First-principles data

* BaTi4O9 (space group Pmmn), interstitial H: DD-RSH-CAM zero-phonon line for hole capture in charge state 0 4.08 eV, relaxation energy for hole capture in charge state 0 1.19 eV, mean energy of the phonons coupled to hole capture by a centre of charge 0 88 meV, lower-bound estimate of the Huang–Rhys parameter S for hole trapping in charge state 0 13.6, classical activation barrier to radiationless hole capture at a centre of charge 0 1.75 eV, E$_{em}$ (radiative h⁺ capture, initial charge 0) 2.89 eV
* ZnInGaO$_{4}$ (indium gallium zinc oxide) (space group R3m, No. 160), sodium on the zinc site: HSE06 (remark: further charges may be stable) zero-phonon line energy E$_{ZPL}$ for capture of an electron by the defect with charge 0 2.41 eV, reorganization energy for electron capture by the q = 0 defect 1.07 eV, avg. phonon energy (e⁻ capture at q = 0) 47 meV, lower bound on the Huang–Rhys factor S for electron capture in charge state 0 22.9, classical nonradiative multiphonon (NMP) barrier for electron capture in charge state 0 0.42 eV, peak photon energy emitted if electron capture by the 0 charge state is radiative 1.34 eV
* Ac$_{3}$Si$_{2}$S$_{8}$I (space group C2/c, No. 15), iodine on the sulfur site, Wyckoff position 8f (0.07, 0.15, 0.54): r²SCAN+rVV10 with HSE06 band edges zero-phonon line for hole capture in charge state -1 2.37 eV, relaxation energy for hole capture in charge state -1 1.28 eV, mean energy of the phonons coupled to hole capture by a centre of charge -1 34 meV, lower-bound estimate of the Huang–Rhys parameter S for hole trapping in charge state -1 37.7, classical activation barrier to radiationless hole capture at a centre of charge -1 0.24 eV, E$_{em}$ (radiative h⁺ capture, initial charge -1) 1.10 eV
* K$_{8}$At$_{5}$Br$_{3}$ (space group R$\bar{3}$m, No. 166), native bromine interstitial: r²SCAN+rVV10 with HSE06 band edges zero-phonon line energy E$_{ZPL}$ for capture of an electron by the defect with charge 0 2.11 eV, reorganization energy for electron capture by the q = 0 defect 1.79 eV
* tetragonal BaTiO3 (space group P4mm), Fe on Ti's site: r²SCAN with HSE06 band edges (remark: further charges may be stable; By its imaginary polar vibration the perfect crystal would distort at 0 K, and these numbers are for the undistorted form) zero-phonon line energy E$_{ZPL}$ for capture of an electron by the defect with charge +1 2.03 eV, classical nonradiative multiphonon (NMP) barrier for electron capture in charge state +1 0.32 eV, peak photon energy emitted if electron capture by the +1 charge state is radiative 1.09 eV
* Ga$_{2}$TeSe$_{4}$ (space group I4/m, No. 87), gallium monovacancy: r²SCAN+rVV10 with HSE06 band edges (remark: further charges may be stable) zero-phonon line energy E$_{ZPL}$ for capture of an electron by the defect with charge -2 1.45 eV, reorganization energy for electron capture by the q = -2 defect 0.12 eV, peak photon energy emitted if electron capture by the -2 charge state is radiative 1.33 eV, FWHM at 300 K of the luminescence from electron capture by a centre of charge -2 0.18 eV
* K$_{4}$GeSe$_{4}$ (space group P$\bar{4}$3n, No. 218), arsenic on the selenium site, lattice site 24i, frac. coords [0.1, 0.35, 0.61]: r²SCAN+rVV10 with HSE06 band edges zero-phonon line for hole capture in charge state -1 1.95 eV, relaxation energy for hole capture in charge state -1 0.47 eV, mean energy of the phonons coupled to hole capture by a centre of charge -1 24 meV, lower-bound estimate of the Huang–Rhys parameter S for hole trapping in charge state -1 20.0, classical activation barrier to radiationless hole capture at a centre of charge -1 1.15 eV, E$_{em}$ (radiative h⁺ capture, initial charge -1) 1.48 eV
* KNdS$_{2}$ (space group R$\bar{3}$m, No. 166), phosphorus on the sulfur site: r²SCAN+rVV10 with HSE06 band edges (remark: further charges may be stable) zero-phonon line energy E$_{ZPL}$ for capture of an electron by the defect with charge 0 1.64 eV, reorganization energy for electron capture by the q = 0 defect 0.52 eV, avg. phonon energy (e⁻ capture at q = 0) 26 meV, lower bound on the Huang–Rhys factor S for electron capture in charge state 0 20.2, classical nonradiative multiphonon (NMP) barrier for electron capture in charge state 0 0.60 eV, peak photon energy emitted if electron capture by the 0 charge state is radiative 1.12 eV
* BaSr$_{2}$MgSi$_{2}$O$_{8}$ (space group P$\bar{3}$m1, No. 164), barium monovacancy: r²SCAN with HSE06 band edges (remark: further charges may be stable) zero-phonon line energy E$_{ZPL}$ for capture of an electron by the defect with charge -1 4.95 eV, reorganization energy for electron capture by the q = -1 defect 1.42 eV, avg. phonon energy (e⁻ capture at q = -1) 69 meV, lower bound on the Huang–Rhys factor S for electron capture in charge state -1 20.6, classical nonradiative multiphonon (NMP) barrier for electron capture in charge state -1 2.19 eV, peak photon energy emitted if electron capture by the -1 charge state is radiative 3.53 eV
* wurtzite gallium nitride, native gallium interstitial: r²SCAN with HSE06 band edges (remark: further charges may be stable) zero-phonon line for hole capture in charge state +2 1.86 eV, relaxation energy for hole capture in charge state +2 0.63 eV, mean energy of the phonons coupled to hole capture by a centre of charge +2 71 meV, lower-bound estimate of the Huang–Rhys parameter S for hole trapping in charge state +2 8.9, classical activation barrier to radiationless hole capture at a centre of charge +2 0.60 eV, E$_{em}$ (radiative h⁺ capture, initial charge +2) 1.23 eV
* IrPS (space group P213), F on S's site: r²SCAN with HSE06 band edges zero-phonon line for hole capture in charge state 0 1.97 eV, relaxation energy for hole capture in charge state 0 0.03 eV, E$_{em}$ (radiative h⁺ capture, initial charge 0) 1.94 eV, photoluminescence linewidth at 300 K for recombination of a valence-band hole with the defect in charge state 0 0.09 eV
* BaCu2O2 (space group I41/amd), F on O's site: r²SCAN with HSE06 band edges zero-phonon line for hole capture in charge state 0 1.70 eV, relaxation energy for hole capture in charge state 0 0.68 eV, mean energy of the phonons coupled to hole capture by a centre of charge 0 25 meV, lower-bound estimate of the Huang–Rhys parameter S for hole trapping in charge state 0 26.9, classical activation barrier to radiationless hole capture at a centre of charge 0 0.38 eV, E$_{em}$ (radiative h⁺ capture, initial charge 0) 1.02 eV
* kyawthuite (bismuth antimonate), bismuth on the antimony site: r²SCAN with HSE06 band edges (remark: further charges may be stable) zero-phonon line for hole capture in charge state -2 2.91 eV, relaxation energy for hole capture in charge state -2 0.79 eV, mean energy of the phonons coupled to hole capture by a centre of charge -2 64 meV, lower-bound estimate of the Huang–Rhys parameter S for hole trapping in charge state -2 12.3, E$_{em}$ (radiative h⁺ capture, initial charge -2) 2.11 eV
* BaAl$_{4}$O$_{7}$ (space group Pmn2$_{1}$, No. 31), nitrogen on the oxygen site, site multiplicity 4, Wyckoff letter b, coordinates 0.22, 0.86, 0.33: r²SCAN with HSE06 band edges zero-phonon line energy E$_{ZPL}$ for capture of an electron by the defect with charge 0 3.57 eV, reorganization energy for electron capture by the q = 0 defect 1.56 eV, avg. phonon energy (e⁻ capture at q = 0) 70 meV, lower bound on the Huang–Rhys factor S for electron capture in charge state 0 22.2, peak photon energy emitted if electron capture by the 0 charge state is radiative 2.01 eV
* In6MoO12 (space group R-3), Mo on In's site: r²SCAN with HSE06 band edges (remark: further charges may be stable) zero-phonon line for hole capture in charge state +2 2.80 eV, relaxation energy for hole capture in charge state +2 0.99 eV, mean energy of the phonons coupled to hole capture by a centre of charge +2 57 meV, lower-bound estimate of the Huang–Rhys parameter S for hole trapping in charge state +2 17.5, classical activation barrier to radiationless hole capture at a centre of charge +2 0.82 eV, E$_{em}$ (radiative h⁺ capture, initial charge +2) 1.81 eV
* AgC$_{6}$F$_{5}$ (pentafluorophenylsilver) (space group Cmcm, No. 63), hydrogen at an interstitial site: r²SCAN+rVV10 with HSE06 band edges zero-phonon line for hole capture in charge state -1 2.45 eV, relaxation energy for hole capture in charge state -1 0.36 eV, mean energy of the phonons coupled to hole capture by a centre of charge -1 100 meV, classical activation barrier to radiationless hole capture at a centre of charge -1 3.02 eV, E$_{em}$ (radiative h⁺ capture, initial charge -1) 2.09 eV, photoluminescence linewidth at 300 K for recombination of a valence-band hole with the defect in charge state -1 0.46 eV
* Ca3Al2As4 (space group C2/c), As vacancy, site 8f at 0.15 0.09 0.94: r²SCAN with HSE06 band edges (remark: further charges may be stable) zero-phonon line for hole capture in charge state 0 1.00 eV, relaxation energy for hole capture in charge state 0 0.38 eV, mean energy of the phonons coupled to hole capture by a centre of charge 0 25 meV, lower-bound estimate of the Huang–Rhys parameter S for hole trapping in charge state 0 15.4, classical activation barrier to radiationless hole capture at a centre of charge 0 0.24 eV, E$_{em}$ (radiative h⁺ capture, initial charge 0) 0.61 eV
* h-boron nitride, potassium on the boron site: HSE06 (remark: further charges may be stable) zero-phonon line energy E$_{ZPL}$ for capture of an electron by the defect with charge 0 3.27 eV, reorganization energy for electron capture by the q = 0 defect 1.05 eV, avg. phonon energy (e⁻ capture at q = 0) 80 meV, classical nonradiative multiphonon (NMP) barrier for electron capture in charge state 0 1.18 eV, peak photon energy emitted if electron capture by the 0 charge state is radiative 2.22 eV, FWHM at 300 K of the luminescence from electron capture by a centre of charge 0 0.71 eV
* Ba$_{2}$CaTeO$_{6}$ (space group Fm$\bar{3}$m, No. 225), europium on the calcium site: r²SCAN with HSE06 band edges (remark: further charges may be stable) zero-phonon line for hole capture in charge state 0 3.34 eV, relaxation energy for hole capture in charge state 0 0.78 eV, mean energy of the phonons coupled to hole capture by a centre of charge 0 75 meV, lower-bound estimate of the Huang–Rhys parameter S for hole trapping in charge state 0 10.4, classical activation barrier to radiationless hole capture at a centre of charge 0 2.11 eV, E$_{em}$ (radiative h⁺ capture, initial charge 0) 2.57 eV
* MgIn2SnAs4 (space group I-42m), Mg vacancy: r²SCAN+rVV10 with HSE06 band edges (remark: further charges may be stable) zero-phonon line for hole capture in charge state +1 0.46 eV, relaxation energy for hole capture in charge state +1 0.40 eV, mean energy of the phonons coupled to hole capture by a centre of charge +1 8 meV, lower-bound estimate of the Huang–Rhys parameter S for hole trapping in charge state +1 47.8, classical activation barrier to radiationless hole capture at a centre of charge +1 0.00 eV
* LiSr2(CN2)Br3 (space group Fd-3m), interstitial Br: r²SCAN with HSE06 band edges zero-phonon line energy E$_{ZPL}$ for capture of an electron by the defect with charge 0 4.00 eV, reorganization energy for electron capture by the q = 0 defect 1.29 eV, peak photon energy emitted if electron capture by the 0 charge state is radiative 2.71 eV, FWHM at 300 K of the luminescence from electron capture by a centre of charge 0 0.63 eV
* tetragonal hafnium oxide, nickel on the hafnium site: HSE06 (remark: further charges may be stable) zero-phonon line energy E$_{ZPL}$ for capture of an electron by the defect with charge -1 4.72 eV, reorganization energy for electron capture by the q = -1 defect 1.17 eV, avg. phonon energy (e⁻ capture at q = -1) 61 meV, classical nonradiative multiphonon (NMP) barrier for electron capture in charge state -1 2.71 eV, peak photon energy emitted if electron capture by the -1 charge state is radiative 3.56 eV, FWHM at 300 K of the luminescence from electron capture by a centre of charge -1 0.69 eV
* CdZnS$_{2}$ (space group Pmc2$_{1}$, No. 26), sulfur on the cadmium site: r²SCAN with HSE06 band edges (remark: further charges may be stable) zero-phonon line for hole capture in charge state -2 1.81 eV, relaxation energy for hole capture in charge state -2 0.52 eV, mean energy of the phonons coupled to hole capture by a centre of charge -2 26 meV, classical activation barrier to radiationless hole capture at a centre of charge -2 0.78 eV, E$_{em}$ (radiative h⁺ capture, initial charge -2) 1.28 eV, photoluminescence linewidth at 300 K for recombination of a valence-band hole with the defect in charge state -2 0.40 eV
* CdI2-type zirconium diselenide, niobium on the zirconium site: r²SCAN+rVV10 with HSE06 band edges zero-phonon line for hole capture in charge state 0 0.50 eV, relaxation energy for hole capture in charge state 0 0.21 eV, E$_{em}$ (radiative h⁺ capture, initial charge 0) 0.29 eV, photoluminescence linewidth at 300 K for recombination of a valence-band hole with the defect in charge state 0 0.25 eV